As substituting for S (site 1 of 5) in Cd5ZnS5Se (space group Cm) (10% As) was studied in DD-PBE0 (remark: doubtful: differences from other cells or methods may come from unequal k-meshes, smearings or other settings), where its calculated widest gap near the Fermi level equals 1.113 eV.

HfFe4Zr (space group F-43m) (-1% uniaxial strain along [001]) was studied in HSE06, where its density of states within about 0.2 eV of the Fermi level equals 0.381 states/eV per atom, its spin polarisation near the Fermi level equals 20.32 % and its largest spin moment on one atom equals 2.756 μB.

C20H17F5N2O2 (space group P1) was studied in r2SCAN+rVV10, where its elastic constant (C45) equals -1.3 GPa, its elastic constant (C46) equals 1.0 GPa and its elastic constant (C56) equals 0.6 GPa.

Zr₂Ni₂Ga (space group P4/mbm) was studied in r2SCAN, where its shear modulus equals 58.6 GPa, its Young's modulus equals 155 GPa, its Poisson ratio equals 0.32, its density equals 7.65 g/cm³, its hydrostatic bulk modulus equals 147 GPa and its universal anisotropy index equals 0.12.

C₇H₅CuN₄S (space group P2₁/c) was studied in r2SCAN+rVV10, where its calculated least direct gap equals 1.59 eV.

β-cesium lead bromide (uniaxially strained by -3% along [001], zero transverse strain) was studied in PBEsol, where its calculated band gap equals 1.54 eV.

Within r2SCAN+U, Zn3FeInO6 (space group R3m) is found to have a bulk over shear modulus of 3.10, a longitudinal sound speed of 6.31 km/s, a transverse sound speed of 3.00 km/s, a mean sound speed of 3.37 km/s, a Debye temperature of 440 K and a minimum lattice thermal conductivity of 1.3 W/(m K).

Within r2SCAN+rVV10, RbLiBeBr₄ (space group P2₁/m) is found to have a hole mass (along b) of 0.51 m_e and a hole mass (along a) of 6.7 m_e.

Within r2SCAN, La₄RhAu₃ (space group Pmm2) is found to have an electrons per atom (filled shells, Au 5d) of 9.5 and a band centre from the Fermi level (filled shells, Au 5d) of -5.06 eV.

AgSbH₂Cl₈ (space group C2/m) was studied in r2SCAN+rVV10, where its calculated least direct gap equals 1.26 eV and its calculated band gap with spin-orbit coupling equals 1.24 eV.

Ta on W's site in WS2 (space group P-6m2) (site 1a at 0 0 0, in the growth that favours it most) was studied in r2SCAN+rVV10 with HSE06 band edges (remark: further charges may be stable), where its formation energy with Fermi level at valence band top (charge 0) equals 0.21 eV and its formation energy with Fermi level at valence band top (charge -1) equals 0.33 eV.

Within r2SCAN, ZrTi₂Bi (space group Cmcm) is found to have a density of 7.86 g/cm³.